PW91 gives Li2AuGa in F-43m a unit-cell volume (Z = 4) of 243.0 Å³.
r2SCAN gives Ti2PtSi2 in C2/m a unit cell volume of 302.0 Å³, a number of formula units Z of 4 and a volume per atom of 15.10 Å³.
PBEsol predicts that ordered FeSi0.5Ge0.5 in P4/mmm has a unit-cell volume of 43.68 Å³, a number of atoms in the cell of 4 and a volume per atom of 10.92 Å³.
r2SCAN gives Cs4VSe4 in P42/nmc a cell volume V (18 atoms) of 744.5 Å³ and a volume per atom of 41.36 Å³.
r2SCAN gives Li2MgSiTe3Se in Pna21 a unit-cell volume (Z = 4) of 942.7 Å³.
r2SCAN gives ScZrGe2 in Cmcm a volume of the conventional unit cell of 317.4 Å³, a number of atoms in the cell of 16 and a volume per atom of 19.84 Å³.
MACE-MPA-0 (machine-learned potential) predicts that Ag2SeO4 in Fddd (remark: doubtful: it relaxed to a cell whose proportions differ from the given one's by over 8%) has a volume of the conventional unit cell (56 atoms) of 882.5 Å³.
r2SCAN+rVV10 gives palladosilicide (Pd2Si) a unit cell volume (Z = 3) of 125.7 Å³ and a volume per atom of 13.97 Å³.
r2SCAN+rVV10 gives CaLaAlO4 in I4mm a unit cell volume of 167.9 Å³ and a number of formula units Z of 2.
r2SCAN gives K4CdN2 in R-3m a unit cell volume (hexagonal axes) of 522.7 Å³, a number of formula units Z of 3 and a volume per atom of 24.89 Å³.
r2SCAN gives SmHS in P-6m2 a volume of the conventional unit cell of 48.96 Å³ and a number of formula units Z of 1.
r2SCAN+rVV10 gives Tl2CaInBr5 in Cmc21 a cell volume (Z = 4) of 1256 Å³.
r2SCAN+rVV10 gives C26H20N2O2S4 in P-1 a unit cell volume (Z = 1) of 545.9 Å³ and a volume per atom of 10.11 Å³.
r2SCAN gives Ag2LaLuS4 in P21 a conventional cell volume of 385.9 Å³, a number of atoms in the cell of 16 and a volume per atom of 24.12 Å³.
PBEsol gives Zr3S in Cmcm a cell volume V of 301.3 Å³, a number of formula units Z of 4 and a volume per atom of 18.83 Å³.
PBE predicts that Cs2FeO4 in P21/m has a volume of the unit cell of 360.5 Å³, a number of formula units Z of 2 and a volume per atom of 25.75 Å³.